Computed values

## AlSnZr6 (space group P4/mmm, tetragonal)
r²SCAN results
DOS at EF with SOC: 0.80 per eV per atom

## In4PdPtY2 (space group Amm2, orthorhombic)
r²SCAN results
DOS at EF with SOC: 0.38 per eV per atom

## CoMgSb (space group R-3m, rhombohedral)
r²SCAN results
DOS at EF with SOC: 0.48 per eV per atom

## BiLa2Sn (space group Cmcm, orthorhombic)
r2SCAN+rVV10 results
DOS at EF with SOC: 0.50 per eV per atom

## Bi5Ca2Sr4 (space group Ibam, orthorhombic)
r2SCAN+rVV10 results
DOS at EF with SOC: 0.28 per eV per atom

## FeGa4IrY2 (space group Amm2, orthorhombic)
r²SCAN results
DOS at EF with SOC: 0.50 per eV per atom

## Co2PdTe6 (space group P-31m)
r2SCAN+rVV10 results
DOS at EF with SOC: 0.44 per eV per atom

## Sb3Ti4 (space group I-43d, cubic)
r²SCAN results
DOS at EF with SOC: 0.91 per eV per atom

## IrNi (space group P4/nmm, tetragonal)
r²SCAN results
DOS at EF with SOC: 1.17 per eV per atom
E_coh (SOC): 5.43 eV per atom

## Au8Ga2Sc (space group C2/m, monoclinic)
r²SCAN results
DOS at EF with SOC: 0.19 per eV per atom

## CCo2SiYb2 (space group Immm, orthorhombic)
r²SCAN results
DOS at EF with SOC: 1.74 per eV per atom

## In2MgPt2 (space group Pmmn, orthorhombic)
r²SCAN results
DOS at EF with SOC: 0.41 per eV per atom

## Hf3Ga (space group Cmcm)
r²SCAN results
DOS at EF with SOC: 0.97 per eV per atom

## HfTaNi4 (space group Imma)
r²SCAN results
DOS at EF with SOC: 0.38 per eV per atom
E_coh (SOC): 5.67 eV per atom

## Y4PtInGe4 (space group C2/m)
r²SCAN results
DOS at EF with SOC: 0.40 per eV per atom

## Ge4Ir3Y2 (space group Cmce, orthorhombic)
r²SCAN results
DOS at EF with SOC: 0.37 per eV per atom

## CrIr5Rh2 (space group I4/mmm, tetragonal)
r²SCAN results
DOS at EF with SOC: 0.90 per eV per atom
E_coh (SOC): 5.88 eV per atom

## Pd2ThY (space group Amm2, orthorhombic)
r²SCAN results
DOS at EF with SOC: 0.86 per eV per atom

## K2LiPa3S8 (space group Cm, monoclinic)
r2SCAN+rVV10 results
DOS at EF with SOC: 0.35 per eV per atom

## V6GaSn (space group Pm-3)
r²SCAN results
DOS at EF with SOC: 0.83 per eV per atom

## Ca2YScTe4 (space group P2/m)
r2SCAN+rVV10 results
DOS at EF with SOC: 0.49 per eV per atom

## Ta2PtAl (space group Immm)
r²SCAN results
DOS at EF with SOC: 0.57 per eV per atom
E_coh (SOC): 6.49 eV per atom

## Pt3Sc7 (space group P6_3mc, hexagonal)
r²SCAN results
DOS at EF with SOC: 1.19 per eV per atom
E_coh (SOC): 5.22 eV per atom

## La3Pt2Ga9 (space group Immm)
r²SCAN results
DOS at EF with SOC: 0.34 per eV per atom